TaVGe in P6̄2m by LDA (VWN) → net magnetic moment 0.88 μB per formula unit
Sn7Ge24TcTe32 in R3m by r2SCAN+rVV10 (remark: the magnetic order is undecided) → total magnetic moment per formula unit 1.00 μB
ZnBe₂O₃ in Imm2 by r²SCAN → total spin moment 0.00 μB per formula unit
Na₂CdO₂ in Pbcn by r²SCAN → net moment per formula unit 0.00 μB
Bi₂RuFeO₆ in C2/m by HSE (remark: another spin order may be lower) → total spin moment 6.0 μB per formula unit
Nb3Cd in C2/m by r²SCAN → net magnetic moment per formula unit 0.00 μB
Al₂GeTe in Pna2₁ by HSE → magnetic moment 0.00 μB per formula unit
pyrochlore Y₂Ti₂O₇ in Fd3̄m by HSE → net magnetic moment 0.00 μB/formula unit
L12 Ni₃In by LDA → magnetic moment 0.50 μB per formula unit
CuZn₂AlS₄ in I4̄ by HSE → net magnetic moment 0.00 μB/formula unit
BaSr2FeSn2O9 in P-3m1 by HSE (remark: another spin order may be lower) → magnetic moment 4.00 μB per formula unit
Li₂MgSn in Fm3̄m by r²SCAN → net moment 0.00 μB/formula unit
AlVSeS₃ in P1 by r2SCAN+rVV10 (remark: the magnetic order is undecided) → total spin moment 0.16 μB per formula unit
BaAuGe in P6₃/mmc by GGA-PBE → magnetic moment 0.00 μB/formula unit
CoCO3 in R-3c by LDA (remark: not the ground state) → magnetic moment per formula unit 3.00 μB
BaAuBO₃ in C2/c by r²SCAN → net moment per formula unit 0.00 μB